Simulation summary

1. monoclinic CuHg2GaTe3S (space group #8): DFT (PBEsol) shear modulus (Hill average) 19.15 GPa, Young's modulus (Hill average) 51.18 GPa, highest zone-centre vibration of the computed cell 286.8 cm⁻¹, energy of mixing from CuHg2GaTe4 and CuHg2GaS4 in the I-42m structure 17.72 meV/atom, Poisson's ratio (Hill average) 0.336, longitudinal speed of sound in a polycrystal 3.322 km/s
2. Sr2(Cl2)(SeO4)2 (space group C2/m): DFT (r2SCAN) energy above hull 88 meV/atom, cohesive energy 3.94 eV/atom, density 3.23 g/cm³
3. Ba2N2Cl (space group C2/c): DFT (PBEsol) (remark: without LO-TO splitting) highest zone-center phonon 1318 cm-1
4. hexagonal Mg15Zr (space group #187): DFT (r2SCAN) elastic constant (C11) 72.0 GPa, elastic constant (C12) 38.5 GPa, elastic constant (C13) 17.6 GPa, elastic constant (C33) 96.6 GPa, elastic constant (C44) 22.5 GPa
5. TaSi2/Si(100) interface: r2SCAN with HSE06 band edges (remark: this method failed its lab check) electron barrier 0.57 eV, hole barrier 0.55 eV [measured: TaSi2 on Si: Schottky barrier for electrons 0.59 eV, Schottky barrier for holes 0.715 eV (p-type Si, C-V)]
6. orthorhombic La2AlSi2 (space group #71): HISS volume 23.4 Å³/atom
7. tetragonal Co4NiAl5 (space group #123): r2SCAN + spin-orbit coupling orbital moments (spins along a, Ni) 0.007 μB, orbital moments (spins along c, Ni) 0.001 μB
8. Ag2PdPt3S8 (space group P2/m), at 300 K: DFT (r2SCAN) cubic forces at classical thermal displacements percent of harmonic 15, four phonon percent of heat carrying phonons scattering 12, tunnelling percent of conductivity 3
9. tetragonal InZrTe (space group #129), partner: SrTiO3(001): r2SCAN+rVV10 work of adhesion to SrTiO3(001) by r2SCAN+rVV10 0.55 J/m², wetting ratio with SrTiO3(001) by r2SCAN+rVV10 0.45
10. SnGeSi (space group P3m1), +2% biaxial strain in the (0001) plane: GFN1-xTB (tight binding) lowest optical phonon at the zone centre (negative if imaginary) 32.14 cm⁻¹
11. LuGa3 (space group Pm-3m): DFT (r2SCAN) elastic constant (C11) 131 GPa, elastic constant (C12) 50.4 GPa, elastic constant (C44) 40.5 GPa
12. Ta2Nb3C2N3 (space group P3m1), neutral C interstitial, 40-atom cell, from the pure elements: DFT (PBEsol) (remark: doubtful) formation energy 0.64 eV